Calculations on a neutral Fe vacancy (site 1 of 6) in Fe14ZnGe (Cmmm) (32-atom cell) with PBEsol+DMFT yield a largest lasting moment of a d shell in the paramagnet of 2.183 μB and a largest instantaneous moment of a d shell of 2.543 μB.

Calculations on the (210) face of Sc2SbS (No. 62) with r2SCAN yield a surface energy of 1.0 J/m².

Calculations on Mg16ZrAl12 (No. 160) with r2SCAN yield a states at the Fermi level per eV per atom of its element (Zr 4d) of 1.25 and a states at the Fermi level per eV per atom of its element (Al 3p) of 0.30.

Calculations on Ba4InPu3O12 (P-1) with r2SCAN+U yield a volume of 16 Å³ per atom.

Calculations on a Zr vacancy defect in Mg4ZrN4 (No. 2) with HSE06 (remark: further charges may be stable) yield a transition level above valence band (0/-3) of 2.10 eV, a transition level below conduction band (0/-3) of 0.31 eV, a transition level above valence band (-3/-4) of 2.28 eV and a transition level below conduction band (-3/-4) of 0.13 eV.

With r2SCAN, we obtain for YRhTe (No. 216) an isochoric specific heat at 298 K of 0.225 J/(g K).

Calculations on MnIr3 (No. 59) with r2SCAN+SOC yield a magnetic anisotropy constant of 11.4 MJ/m³ and a magnetic anisotropy energy of 4.0 meV per magnetic atom.

With r2SCAN, we obtain for Zr3Co5B2 (No. 127) a site moments (B) of -0.04 μB.